Simulation summary

crystal & symmetry & theory & remark & unit-cell volume [Å³] & number of formula units Z \\
\hline
orthorhombic CoO & Cmc2$_{1}$, #36 & DFT-r2SCAN & doubtful: it relaxed to a cell whose proportions differ from the given one's by over 8% & 92.31 & 4 \\